Calculated properties

Within DFT-r2SCAN, TiCoB3 (space group Cmcm) is found to have a cell volume per atom of 8.2 Å^3/atom. trigonal C₂O₄Ti₉ (space group P3̄c1) was studied in r2SCAN+DMFT at 600 K with a fixed double counting, paramagnetic, where its paramagnetic DMFT band gap equals 0.0 eV, its DMFT mass enhancement equals 1.16, its equal-time local moment from DMFT equals 1.54 Bohr magnetons and its local magnetic moment at long times in dynamical mean-field theory equals 0.08 Bohr magnetons. cubic HfPd₂Sc (space group Fm3̄m) was studied in DFT-r2SCAN, where its σ_abs/V for a small spherical nanoparticle in water at λ = 400–700 nm equals 31 μm²/μm³ and its σ_abs/V for a small spherical nanoparticle in water at λ = 700–1350 nm equals 6.3 μm²/μm³. Within DFT-r2SCAN, orthorhombic cesium osmiamate (space group Pnma) is found to have a rate of change of the band gap with pressure of -56.2 meV/GPa, a computed dE_g/d ln V of 0.99 eV, a computed V(∂Eg^dir/∂V) of 0.76 eV and a hydrostatic bulk modulus of 17.7 GPa. Within DFT-r2SCAN, a (101̄7)-oriented surface of smithsonite (zinc carbonate) (terminated by a half layer of ZnO₂, with CO and ZnO₂ beneath) is found to have a position of filled surface states above the valence band edge of 0.43 eV and a mean in-plane tensile surface stress of 0.2 N/m. orthorhombic Au₂Zn₃ (space group Cmcm) was studied in DFT-r2SCAN, where its elastic stiffness C44 equals 19.8 GPa, its elastic stiffness C55 equals 43.3 GPa and its elastic stiffness C66 equals 33.9 GPa. A vacancy on the In sublattice in trigonal Ag₂AlInO₄ (space group P3̄m1) was studied in DFT-HSE06, where its ε(-/2-) − Ev equals 0.82 eV, its Ec − ε(-/2-) equals 1.23 eV, its ε(2-/3-) − Ev equals 1.20 eV and its Ec − ε(2-/3-) equals 0.84 eV. Ta substituting for Ir in orthorhombic IrMoO₅ (space group Amm2) (substitution level 1/4) was studied in DFT-HSE06 (remark: doubtful: the cells may differ in a second way, such as a distortion that only some of them made, so their differences needn't come from the stated change), where its substitutional energy equals -8.34 eV. trigonal Ba₃Fe₂O₉Zr (space group P3̄m1) was studied in r2SCAN+U, where its elastic stiffness C11 equals 281 GPa, its elastic stiffness C12 equals 88.8 GPa, its elastic stiffness C13 equals 79.1 GPa, its elastic stiffness C33 equals 292 GPa, its elastic stiffness C44 equals 81.0 GPa and its elastic stiffness C14 equals 16.3 GPa. Within r2SCAN+SOC, electron transport in scheelite-type neodymium arsenate is found to have a highest power factor normalised by the relaxation time at 300 K of 24 ×10¹⁰ W/(m K² s), a highest power factor normalised by the relaxation time at 600 K of 56 ×10¹⁰ W/(m K² s) and a highest power factor normalised by the relaxation time at 900 K of 75 ×10¹⁰ W/(m K² s). YOF (space group P21/c) was studied in DFT-r2SCAN, where its total (electronic + ionic) dielectric constant equals 9.9. tetragonal Ga₂SiTe (space group I4̄2d) was studied in r2SCAN+rVV10, where its bulk modulus B0 equals 59 GPa. rhombohedral barium zirconium borate (space group R3̄c) was studied in DFT-r2SCAN, where its bulk modulus B0 equals 98 GPa. Within r2SCAN+D3(BJ)-ATM, hexagonal Au₂MgScSi₂ (space group P6̄m2) is found to have a formation energy of -0.64 eV atom⁻¹. Within r2SCAN+rVV10, non-crystalline Ta₀.₆₄La₀.₃₆O₂.₁₄ (remark: a learned potential made the glass) is found to have a mean Z*_La of 4.40 e, a mean Z*_O of -2.40 e and a mean Z*_Ta of 5.56 e. Within LDA (VWN), hexagonal GeRuTi (space group P6̄2m) is found to have a density of states N(E) averaged over approximately EF ± 0.2 eV of 0.639 states/eV per atom. Within DFT-PBEsol, a neutral vacancy on the Ga sublattice in triclinic F₆GaPd (space group P1̄) (32-atom supercell, elemental reference states) is found to have an E_form of 7.31 eV. Within r2SCAN+rVV10, triclinic C₂₀H₂₄Cd₂Cl₄N₂O₄ (space group P1̄) is found to have a rate of change of the band gap with pressure of -39.9 meV/GPa, a computed dE_g/d ln V of 0.44 eV, a computed V(∂Eg^dir/∂V) of 0.50 eV and a hydrostatic bulk modulus of 10.9 GPa. A (111)-oriented surface of eta-Al₂NNiTi₃ (terminated by 3 Ti, with NiN₃ beneath) was studied in DFT-r2SCAN, where its work function equals 3.67 eV. Within DFT-r2SCAN, AgAsO2 (space group C2) is found to have a max. phonon frequency of 814 cm^-1, a frequency of the uppermost LO branch as q → 0 of 810 cm^-1, a first moment of the normalized phonon density of states of 292 cm^-1, a θD (from mean phonon frequency) of 561 K, a widest phononic band gap of 44 cm^-1 and a zero-point energy (ZPE) of 54.4 meV/atom. BaMnSnSb (space group Cmcm) was studied in MACE-MPA-0 (machine-learned potential), where its lowest zone-center optical phonon frequency (negative if imaginary) equals 38.01 cm^-1. Within DFT-r2SCAN, orthorhombic GdIn₂Pd (space group Cmcm) is found to have an In 5s orbital occupancy per atom of 1.1, a DOS-weighted average of E − EF over occupied In 5s states of -6.04 eV, an In 5p orbital occupancy per atom of 2.2 and a DOS-weighted average of E − EF over occupied In 5p states of -2.79 eV. monoclinic C₆H₆ClNO₂ (space group P2₁/c) was studied in r2SCAN+rVV10, where its energy above the ground-state hull equals 350 meV/atom, its cohesive energy of the solid equals 4.75 eV atom⁻¹ and its density equals 1.62 g/cm3. Within DFT-r2SCAN, monoclinic Al₃Ir₂Sr₂ (space group C2/m) is found to have a density of states at the Fermi level with spin-orbit coupling of 0.50 per eV per atom. Within DFT-HSE06, BaAg2SiSe4 (space group I222) is found to have a high-frequency relative permittivity of 6.26, a refractive index of 2.50, an optical birefringence of 0.198, a reflectivity below the band gap of 0.184 and an electronic polarizability of 31.4 Å³ per formula unit. Be substituting for Al in tetragonal aluminum thiophosphate (space group P4̄2c) was studied in DFT-HSE06 (remark: further charges may be stable), where its ε(0/-) − Ev equals 0.68 eV and its Ec − ε(0/-) equals 3.05 eV. Within DFT-r2SCAN, trigonal Ag₅O₆Pb₂ (space group P3̄1m) is found to have a real permittivity ε′ at 633 nm of 7.6 and an ε2 at 633 nm of 2.9. Within r2SCAN+SOC, tetragonal CrIr₉V₂ (space group P4/mmm) is found to have a local orbital moment on Cr for spin quantisation along the c axis of 0.062 Bohr magnetons and an orbital moment of Cr for a-axis magnetisation of 0.042 Bohr magnetons. Within DFT-r2SCAN, a (101̄0)-oriented surface of hexagonal H₁₃LiMg₄Ru₂ (space group P6₃/mmc) (terminated by a half layer of Mg₄H₆, with 4 H beneath) is found to have an E_surf of 0.52 J/m2. Within PET-OMAD-S (machine-learned potential), tetragonal Cd₅Ni₄Pd₂Zn (space group I4/mmm) (under 1.5 GPa) is found to have a lowest zone-center optical phonon frequency (negative if imaginary) of 75.64 cm^-1. monoclinic Br₆Pb₂V (space group C2/m) was studied in rVV10 (remark: doubtful), where its electron effective mass m* equals 0.82 m_0. P-type conduction in tetragonal In₂SnTe₄ (space group I4̄) was studied in r2SCAN+SOC (remark: The undoped crystal's own electrons and holes change the coefficient by 10 μV/K or more up to 10¹⁹ per cm³ at 600 K and up to 10¹⁹ at 900 K, and the second set's often at heavier doping and lower temperature too. Those values, of which some even have their sign reversed, hang on the gap, and on giving electrons and holes the same relaxation time. r2SCAN usually makes a gap too narrow. HSE06 gives these bands a gap of 0.66 eV), where its S at carrier concentration 1e+18 cm⁻³ and T = 600 K equals 216 uV/K, its S at carrier concentration 1e+19 cm⁻³ and T = 600 K equals 455 uV/K, its S at carrier concentration 1e+20 cm⁻³ and T = 600 K equals 275 uV/K and its S at carrier concentration 1e+21 cm⁻³ and T = 600 K equals 101 uV/K.